Computed values

At the HSE06 level, KHB2O4 (P1) shows a conventional cell volume (Z = 1) of 101.0 Å³.